| Compound | Symmetry | System | Method | Remark | Result |
|---|---|---|---|---|---|
| GaSe2 (gallium selenide) | P1 | V(Se), 1a (0.5, 0.89, 0.24), allowed μi giving the lowest defect ΔHf | r2SCAN+rVV10 with HSE06 band edges | From another starting structure this defect rearranged the whole cell, so a lower form exists, its energies are upper limits, and its levels may be wrong | E_form at the VBM (q = 0) 0.85 eV; E_form at the VBM (q = -1) 1.87 eV; E_form at the VBM (q = -2) 3.41 eV |
| Ho-Tl compound HoTl3 | Pm-3m | (111) surface plane, film 8.1 angstroms in thickness | PET-OMat-S (machine-learned potential) | - | γ_surf 0.55 J/m2 |
| Fm-3m Co2FeGa(111) on P63/mmc Sc2O2S(0001) | - | - | r2SCAN+rVV10 | this method failed a lab check: work of separation | W_sep 1.22 J/m2 |
| NiNb3Se6 (nickel niobium selenide) | P6322 | - | DFT (r2SCAN) | - | plasma energy ħω_p 1.95 eV; Fermi-surface rms average of vF 2.97 ×10⁵ m/s; ρ0λ product 39.1 ×10⁻¹⁶ Ω m²; minimum plasma frequency 0.76 eV; maximum plasma energy ħω_p 2.32 eV; product of resistivity and electron mean free path along the most favourable axis 27.4 ×10⁻¹⁶ Ω m² |